r2SCAN meta-GGA predicts that KSn(SO4)F (P-1) has a nearest-neighbour S–O distance of 1.46 Å, a nearest-neighbour Sn–F distance of 2.06 Å and a nearest-neighbour K–O distance of 2.69 Å.
r2SCAN meta-GGA gives monoclinic Ba2Zn2AsPO (No. 8) a nearest-neighbour Zn–O distance of 2.07 Å, a nearest-neighbour Zn–P distance of 2.41 Å, a nearest-neighbour Zn–As distance of 2.47 Å and a nearest-neighbour Ba–O distance of 2.77 Å.
r2SCAN meta-GGA predicts that orthorhombic strontium lutetium oxide (No. 62) has a nearest-neighbour Lu–O distance of 2.18 Å and a nearest-neighbour Sr–O distance of 2.57 Å.
r2SCAN+rVV10 gives orthorhombic Fr3BrF2 (No. 71) a nearest-neighbour Fr–F distance of 2.92 Å and a nearest-neighbour Fr–Br distance of 3.81 Å.
r2SCAN meta-GGA gives monoclinic Au6GaSb2 (No. 12) a nearest-neighbour Au–Ga distance of 2.55 Å and a nearest-neighbour Au–Sb distance of 2.70 Å.
r2SCAN meta-GGA gives tetragonal Sc2TiAl (No. 123) a nearest-neighbour Sc–Al distance of 3.05 Å and a nearest-neighbour Sc–Ti distance of 3.05 Å.
r2SCAN meta-GGA gives tetragonal Nb2MoIr (No. 123) a nearest-neighbour Nb–Mo distance of 2.76 Å and a nearest-neighbour Nb–Ir distance of 2.79 Å.
r2SCAN meta-GGA predicts that tetragonal CrRh5Cu2 (No. 139) has a nearest-neighbour Rh–Cu distance of 2.62 Å, a nearest-neighbour Cr–Rh distance of 2.64 Å and a shortest Rh–Rh distance of 2.64 Å.
r2SCAN meta-GGA gives monoclinic Na2YPuS4 (No. 10) a nearest-neighbour Y–S distance of 2.75 Å, a nearest-neighbour Pu–S distance of 2.80 Å and a nearest-neighbour Na–S distance of 2.91 Å.
r2SCAN meta-GGA predicts that orthorhombic NiAuF (No. 31) has a nearest-neighbour Ni–F distance of 1.99 Å and a nearest-neighbour Ni–Au distance of 2.60 Å.
r2SCAN meta-GGA predicts that YRhF7 (P21/c) has a nearest-neighbour Rh–F distance of 1.89 Å and a nearest-neighbour Y–F distance of 2.16 Å.
r2SCAN+U gives monoclinic SnV3O8 (No. 8) a nearest-neighbour V–O distance of 1.64 Å and a nearest-neighbour Sn–O distance of 1.97 Å.
r2SCAN meta-GGA predicts that tetragonal Y2ZrGa9 (No. 123) has a shortest Ga–Ga distance of 2.90 Å, a nearest-neighbour Zr–Ga distance of 2.90 Å and a nearest-neighbour Y–Ga distance of 2.97 Å.
r2SCAN+rVV10 predicts that W2MoTe4Se2 (P3m1) has a nearest-neighbour W–Se distance of 2.56 Å, a nearest-neighbour Mo–Te distance of 2.70 Å and a nearest-neighbour W–Te distance of 2.71 Å.
r2SCAN meta-GGA predicts that Hf2CuSi2 (C2/m) has a nearest-neighbour Cu–Si distance of 2.31 Å and a nearest-neighbour Hf–Si distance of 2.71 Å.
r2SCAN meta-GGA gives triclinic PdAg2Au2 (No. 2) a nearest-neighbour Pd–Au distance of 2.80 Å and a nearest-neighbour Ag–Au distance of 2.83 Å.
r2SCAN meta-GGA gives monoclinic CaAgPdF6 (No. 15) a nearest-neighbour Pd–F distance of 1.98 Å, a nearest-neighbour Ca–F distance of 2.22 Å and a nearest-neighbour Ag–F distance of 2.28 Å.
r2SCAN+U+rVV10 predicts that rhombohedral BaMoCl6 (No. 148) has a nearest-neighbour Mo–Cl distance of 2.39 Å and a nearest-neighbour Ba–Cl distance of 3.11 Å.
r2SCAN meta-GGA gives shirokshinite (KNaMg2Si4O10F2) a nearest-neighbour Si–O distance of 1.58 Å, a nearest-neighbour Mg–F distance of 1.99 Å, a nearest-neighbour Na–F distance of 2.22 Å and a nearest-neighbour K–O distance of 3.06 Å.
r2SCAN meta-GGA predicts that KLaF4 (Pnma) has a nearest-neighbour La–F distance of 2.34 Å and a nearest-neighbour K–F distance of 2.61 Å.
r2SCAN+U gives tetragonal KBa2Cr2F11 (No. 139) a nearest-neighbour Cr–F distance of 1.89 Å, a nearest-neighbour Ba–F distance of 2.77 Å and a nearest-neighbour K–F distance of 3.01 Å.
r2SCAN meta-GGA gives trigonal Ti8Al4C3O (No. 164) a nearest-neighbour Ti–C distance of 2.09 Å, a nearest-neighbour Ti–O distance of 2.13 Å and a nearest-neighbour Ti–Al distance of 2.79 Å.
r2SCAN meta-GGA gives hexagonal CaRh3Ge2 (No. 191) a nearest-neighbour Rh–Ge distance of 2.47 Å and a nearest-neighbour Ca–Ge distance of 3.25 Å.
r2SCAN meta-GGA gives α-lithium uranyl phosphate a nearest-neighbour P–O distance of 1.53 Å, a nearest-neighbour U–O distance of 1.77 Å and a nearest-neighbour Li–O distance of 1.93 Å.